Calculated properties

## alpha-cristobalite-like CO2
PBE results
volume of the unit cell: 93.48 Å³
number of formula units Z: 4
volume per atom: 7.790 Å³

## triclinic Zn3P2O8 in P-1, triclinic
r2SCAN results
unit-cell volume (Z = 1): 145.3 Å³

## Heusler Rh2MnGe in Fm-3m
r2SCAN+rVV10 results
volume of the conventional unit cell (16 atoms): 218.1 Å³

## hexagonal Cu5Mg in P-62m, hexagonal
LDA results
unit cell volume (6 atoms): 71.55 Å³
volume per atom: 11.92 Å³

## monoclinic Ga2AlRb3O6 in C2/m, monoclinic
PBEsol results
unit cell volume (24 atoms): 304.4 Å³

## Hg2CdSeTe2 in I-4m2
Stillinger-Weber (force field) results
volume of the conventional unit cell: 382.5 Å³
number of atoms in the cell: 12
volume per atom: 31.87 Å³

## tetragonal PbSi2N4 in I-42d, tetragonal
PBE results
unit cell volume (Z = 4): 337.9 Å³

## triclinic Hg3Tl2PoTe3 in P-1, triclinic
r2SCAN+rVV10 results
cell volume V: 587.9 Å³
number of atoms in the cell: 18

## orthorhombic Sn2Ni3Cu3 in Fmmm, orthorhombic
r2SCAN results
unit cell volume (32 atoms): 422.2 Å³
volume per atom: 13.19 Å³

## tetragonal RuWV4 in P4/mmm, tetragonal
r2SCAN+SOC results
cell volume: 81.61 Å³
number of atoms in the cell: 6

## B8 AlP
PBEsol results
volume of the unit cell: 63.52 Å³
number of atoms in the cell: 4

## monoclinic Bi2O3 in C2/m, monoclinic
r2SCAN+rVV10 results
volume of the unit cell: 167.9 Å³
number of atoms in the cell: 10
volume per atom: 16.79 Å³

## trigonal AlIn3N3P in P3m1, trigonal
PET-OMat-S (machine-learned potential) results
cell volume V: 136.8 Å³
number of formula units Z: 1

## W
r2SCAN results
cell volume V: 31.81 Å³
number of atoms in the cell: 2

## cubic CaSrGe in F-43m, cubic
PBEsol results
unit cell volume: 399.0 Å³
number of atoms in the cell: 12

## rhombohedral Ni3SO6 in R3, rhombohedral
SevenNet-0 (machine-learned potential) results
remark: not the ground state
volume of the unit cell (hexagonal axes): 278.8 Å³
number of atoms in the cell: 30

## rhombohedral Cu2CdMgO4 in R3m, rhombohedral
r2SCAN results
unit-cell volume (hexagonal axes): 300.7 Å³
number of formula units Z: 3

## cubic RbCs2SbF6 in Fm-3m, cubic
LDA results
unit-cell volume: 822.2 Å³
number of atoms in the cell: 40

## tetragonal TiZrCaBaO6 in P4mm, tetragonal
PBEsol results
cell volume: 133.9 Å³
number of atoms in the cell: 10

## CaCdSn in P63/mmc
SG4 results
cell volume: 153.5 Å³
number of atoms in the cell: 6

## tetragonal Zr5Se4 in I4/m, tetragonal
PBEsol results
cell volume V: 385.7 Å³
number of atoms in the cell: 18
volume per atom: 21.43 Å³

## Zr3MoS4Se2Te2 in P1
rVV10 results
remark: doubtful: it relaxed to a cell whose proportions differ from the given one's by over 8%
cell volume V: 294.3 Å³
number of atoms in the cell: 12

## monoclinic AlGa2In2Sb5 in C2, monoclinic
HSE06 results
unit cell volume: 1253 Å³
number of formula units Z: 4

## rhombohedral RhAgSe2 in R3m, rhombohedral
r2SCAN+rVV10 results
volume of the unit cell (hexagonal axes, 12 atoms): 245.8 Å³